DFT results

| crystal | space group | system | functional | remark | result | measured |
|---|---|---|---|---|---|---|
| rhombohedral Na2PbSnCl6 | R3, No. 146 | - | PET-OMat-S (machine-learned potential) | - | enthalpy of formation -1.6 eV atom⁻¹ | - |
| cubic CoAsS | P213, No. 198 | - | DFT-r2SCAN | signs depend on the cell's orientation | piezoelectric matrix element d14 (strain-charge form) -1.2 pC/N | - |
| inverse spinel Zn2SnO4 (001) | Imma, No. 74 | Sn2O4 termination above Zn, from the bulk band edges | DFT-r2SCAN | - | surface IP 5.8 eV | Zn2SnO4 (Fd-3m): surface ionisation energy = 7.94 eV |
| tetragonal AgCuIn2Se4 | I-42m, No. 121 | - | r2SCAN+rVV10 | - | √⟨u_c²⟩ of Ag at 298 K 0.212 Å; square root of the mean-square displacement (MSD) of Ag along an axis normal to c at 298 K 0.171 Å; √⟨u_c²⟩ of Cu at 298 K 0.153 Å; square root of the mean-square displacement (MSD) of Cu along an axis normal to c at 298 K 0.154 Å; √⟨u_c²⟩ of In at 298 K 0.127 Å; square root of the mean-square displacement (MSD) of In along an axis normal to c at 298 K 0.118 Å | - |